r²SCAN+SOC gives SrLa3Mg4 (I41/amd) (remark: doubtful: it includes the strain energy of another functional's geometry) an energy difference ΔE with respect to the P4/mmm ordered configuration of -0.814 meV per atom. MS0 predicts that ordered SrTe<sub>0.25</sub>Se<sub>0.75</sub> (I4/mmm, #139) (remark: doubtful: it includes the strain energy of another functional's geometry) has an energy difference ΔE with respect to the P4/mmm ordered configuration of 2.409 meV per atom.